First-principles data

FeGa₂ in P4/mmm / DFT (r2SCAN) (remark: doubtful: it includes the strain energy of another functional's geometry) / ΔH_f -0.09 eV atom⁻¹